DFT results

HISS predicts that tetragonal Y2PtCu4Ga3 (P-4m2) has a density of states within about 0.4 eV of the Fermi energy of 0.409 states/eV per atom. r2SCAN meta-GGA gives Ni12IrZn3 (P4/mmm) a Fermi-level density of states of 0.78 per eV per atom. r2SCAN meta-GGA gives PbFCl-type terbium oxychloride a mass density of 6.86 g/cc and an energy relative to competing phases of -138 meV atom⁻¹. r2SCAN meta-GGA predicts that hexagonal YCuZn (P-6m2) has a bulk modulus K of 80 GPa. r2SCAN+rVV10 and r2SCAN predicts that 6H-cadmium(II) iodide (P3m1) has an elastic tensor component C11 of 45.5 GPa, an elastic tensor component C12 of 17.4 GPa, an elastic tensor component C13 of 8.5 GPa, an elastic tensor component C33 of 22.4 GPa, an elastic tensor component C44 of 5.7 GPa and an elastic tensor component C14 of 0.3 GPa. GW (G₀W₀@HSE06) gives Cu3AsO4 (I-42m) a Z(VBM) of 0.68 and a Z_CBM of 0.78. r2SCAN meta-GGA gives tetragonal Zr2Rh4Ir2B (I4/mmm) a ΔE_f of -0.9 eV atom⁻¹. r2SCAN meta-GGA predicts that tetragonal calcium metatantalate (P42/mnm) has an EFG V_zz (Ca) of -3.18 ×10²¹ V/m², an electric field gradient asymmetry η at the calcium nucleus of 0.82, a magnitude of e²qQ/h at the Ca site of 3.14 MHz, a frequency of the uppermost Ca NQR line of 0.624 MHz, an EFG V_zz (Ta) of 5.31 ×10²¹ V/m² and an electric field gradient asymmetry η at the tantalum nucleus of 0.94. r2SCAN meta-GGA gives As-site Ge (Ge_As) (site 4 of 6) in rhombohedral ordered Ga0.375Al0.625As0.75Sb0.25 (R3m) (5.56% Ge substitution) a calculated widest DOS gap near the Fermi level E_F of 0.604 eV and a calculated energy of the lowest unoccupied state relative to the highest occupied state of 0.000 eV. r2SCAN+D3(BJ) predicts that triclinic C4H20B4Cl2N2O6 (P-1) (ε_[010] = +1.6%, uniaxial) has a calculated min. direct gap of 4.359 eV. r2SCAN meta-GGA gives rhombohedral Sr6PdCu (R-3) a bulk modulus K of 17 GPa. DFT (PBEsol) predicts that orthorhombic LaAgPdAu (Pmmm) has a density of states within about 0.2 eV of the Fermi energy of 0.463 states/eV per atom, a ⟨v_F⟩ of 5.961 10⁵ m/s, a VRH shear modulus G of 13.69 GPa, a Young's modulus (Voigt–Reuss–Hill average) of 39.24 GPa, a free-carrier plasma energy averaged over all directions of 5.134 eV and a ρ_0λ averaged over transport directions of 13.48 10⁻¹⁶ Ω m². r2SCAN meta-GGA gives orthorhombic YBiGeO5 (Pbca) an average Bader volume of Y of 12.4 Å³, an average Bader volume of Bi of 20.4 Å³, an average Bader volume of Ge of 7.8 Å³ and an average Bader volume of O of 14.5 Å³. r2SCAN with HSE06 band edges gives a Ga vacancy defect (Vac_Ga) in hexagonal gallium iodate (P63) (atomic chemical potentials pinned by the products of host decomposition) (remark: further charges may be stable) a formation energy E_f of the defect with charge +3 for a Fermi level at the top of the valence band of 0.79 eV, a formation energy E_f of the defect with charge +2 for a Fermi level at the top of the valence band of 0.83 eV, a formation energy E_f of the defect with charge +1 for a Fermi level at the top of the valence band of 0.56 eV, a formation energy E_f of the defect with charge 0 for a Fermi level at the top of the valence band of 2.67 eV, a formation energy E_f of the defect with charge -1 for a Fermi level at the top of the valence band of 5.28 eV and a formation energy E_f of the defect with charge -3 for a Fermi level at the top of the valence band of 10.34 eV. r2SCAN+rVV10 gives KAgPb2I6 (R3) an E above hull of 51 meV atom⁻¹, an atomisation energy per atom of 2.69 eV atom⁻¹, a mass density of 5.35 g/cc and a heat of formation with spin-orbit effects included of -0.727 eV atom⁻¹. r2SCAN with HSE06 band edges gives W on Bi's site in Bi2WO6 (Pca21) (site 4a at 0.02 0.58 0.49) (remark: further charges may be stable) a (3+/2+) thermodynamic transition level above the valence band edge of 2.68 eV and a (3+/2+) thermodynamic transition level below the conduction band edge of 0.67 eV.